{"formula": "Ag₅Rh₂Ba₁₂", "sg": "C2/m", "xc": "r2SCAN meta-GGA", "field gradient Vzz (Rh) [×10²¹ V/m²]": 3.07, "field gradient's asymmetry (Rh)": 0.79}
{"formula": "CrAs₂", "sg": "C2/m", "case": "+4.5% uniaxial strain along [001]", "xc": "PET-OMat-S (machine-learned potential)", "lowest optical phonon at the zone centre (negative if imaginary) [cm⁻¹]": 111.7}
{"formula": "Ga₃Zn₄PdLa₂", "sg": "P4̄m2", "xc": "r2SCAN meta-GGA", "colour CIELAB (L*)": 81, "colour CIELAB (a*)": -1, "colour CIELAB (b*)": 5, "colour CIELAB (C*)": 6}
{"formula": "CaHfPb2O6", "sg": "P4mm", "case": "on the lattice of BaHfPb2O6", "xc": "HSE06 hybrid DFT", "mean distance to the nearest neighbour [Å]": 2.154}
{"formula": "Ga₂SiTe", "sg": "I4̄2d", "case": "carriers: holes", "xc": "a thermal average over PBEsol's bands (fitted to HSE06's, with spin-orbit coupling)", "holes' conductivity mass on HSE06's bands [mₑ]": 0.347}
{"formula": "Fe3In2S2", "sg": "R-3m", "xc": "r2SCAN meta-GGA", "states at the Fermi level [per eV per atom]": 0.54}
{"formula": "Sr₂SeI₂", "sg": "R3̄m", "xc": "the RPA on formation and cohesion (on r2SCAN's orbitals)", "formation energy by the RPA [eV per atom]": -2.11, "cohesive energy by the RPA [eV per atom]": 3.67}
{"formula": "PbAs₂O₆", "sg": "P3̄1m", "case": "O self-interstitial", "xc": "DD-RSH-CAM", "transition level above valence band (+1/0) [eV]": 0.98, "transition level below conduction band (+1/0) [eV]": 3.98, "transition level above valence band (0/-1) [eV]": 2.76, "transition level below conduction band (0/-1) [eV]": 2.20, "transition level above valence band (-1/-2) [eV]": 3.26, "transition level below conduction band (-1/-2) [eV]": 1.69}
{"formula": "SrNiCuSi", "sg": "P-6m2", "xc": "r2SCAN meta-GGA", "mean Bader basin volume (Sr) [Å³]": 20.3, "mean Bader basin volume (Ni) [Å³]": 17.2, "mean Bader basin volume (Cu) [Å³]": 17.1, "mean Bader basin volume (Si) [Å³]": 20.9}
{"formula": "NdLa₂Rb₃S₆", "sg": "C2/m", "xc": "r2SCAN+rVV10", "volume [Å³ per atom]": 30}
{"formula": "CaRh2As2", "sg": "P4/nmm", "xc": "r2SCAN meta-GGA", "permittivity at 633 nm (ε1)": -5.7, "permittivity at 633 nm (ε2)": 11}
{"formula": "BiPt₅Pd", "sg": "P4/mmm", "xc": "r2SCAN meta-GGA", "resistivity times mean free path along worst axis [×10⁻¹⁶ Ω m²]": 12.5}